First-principles data

When trigonal Sc2GaN3 (No. 164) (+0.5% biaxial strain parallel to (0001)) is calculated with hybrid DFT (HSE06), the theoretical smallest direct gap is 3.226 eV.

When MgTiO3 (geikielite, R-3) is measured, the band gap is 3.7 eV. We ran HLE17 on lithium niobate-type magnesium titanate and found that its theoretical smallest direct gap is 3.500 eV.

Experiment gives In2S3 (β, I41/amd) a smallest direct gap of 2.0 eV (300 K, optical). When In2S3 (C2/m) is calculated with DFT-PBEsol, the theoretical smallest direct gap is 0.977 eV.

We ran hybrid DFT (HSE06) on Sn2Ge7Si3 (P3m1) (+3% shear strain between [1-100] and [11-20]) and found that its theoretical smallest direct gap is 0.163 eV.

We ran LAK on orthorhombic BaPb2O3 (No. 74) (at the lattice parameters of BaSn2O3) and found that its theoretical smallest direct gap is 1.829 eV.

When rhombohedral CaZnAsCl (No. 166) is calculated with LDA (VWN), the theoretical smallest direct gap is 0.756 eV.

Measurements on HgSe (F-43m) find a band gap of 0.0 eV (zero-gap material). When HgSe (Pmmn) is calculated with hybrid DFT (HSE06), the theoretical smallest direct gap is 0.329 eV.

We ran HSE06+D3 on a two-dimensional crystal of monoclinic RhTeBr (No. 11) (layer count 2) and found that its theoretical smallest direct gap is 1.613 eV.

When Mg2AsN3 (Cmc21) is calculated with DD-RSH-CAM, the theoretical smallest direct gap is 5.040 eV.

When a two-dimensional crystal of trigonal PbClI (No. 156) (layer count 3) is calculated with rev-vdW-DF2, the theoretical smallest direct gap is 2.466 eV.

We ran hybrid DFT (HSE06) on monoclinic Cs2PbZn2Se3S (No. 8) and found that its theoretical smallest direct gap is 2.359 eV.

We ran GW (G0W0@PBE) on tetragonal LiBeP (No. 129) ([001] axis strained uniaxially by +0.75%) and found that its theoretical smallest direct gap is 2.418 eV.

When monoclinic arsenic pentasulfide (No. 12) is calculated with HSE06+D3(BJ), the theoretical smallest direct gap is 2.154 eV.

When orthorhombic Mg2Cd3S2Te3 (No. 44) is calculated with PBE0-1/3, the theoretical smallest direct gap is 2.858 eV.

We ran hybrid DFT (HSE06) on orthorhombic HgCdSe2 (No. 26) and found that its theoretical smallest direct gap is 0.669 eV.

When tetragonal Cs2AgCuBr6 (No. 139) is calculated with MN12-SX, the theoretical smallest direct gap is 0.548 eV.

When monoclinic Ba2LuBiAu2Te6 (No. 12) is calculated with hybrid DFT (HSE06), the theoretical smallest direct gap is 1.674 eV.

When PbCdSe2 (P3m1) is calculated with CAM-B3LYP, the theoretical smallest direct gap is 4.209 eV.

We ran hybrid DFT (HSE06) on GaY2ScN4 (Cm) and found that its theoretical smallest direct gap is 2.339 eV.

When trigonal WMoAs2Br2 (No. 156) (+1% biaxial strain parallel to (0001)) is calculated with rev-vdW-DF2, the theoretical smallest direct gap is 0.861 eV.

We ran HSEsol on the (0 1 0) face of monoclinic In2TiF6 (No. 12) (7.5 Å thick film) and found that its theoretical smallest direct gap is 2.867 eV.

We ran HSEsol on monoclinic Sn2Pt2S7Te (No. 8) and found that its theoretical smallest direct gap is 1.447 eV.

When monoclinic Al3PAsSb (No. 8) (pressure: 0.5 GPa) is calculated with hybrid DFT (HSE06), the theoretical smallest direct gap is 1.474 eV.

When BiAs3Se6 (P21/m) (+1.5% biaxial strain in the (001) plane, other dimensions held) is calculated with evGW0@r2SCAN, the theoretical smallest direct gap is 1.170 eV.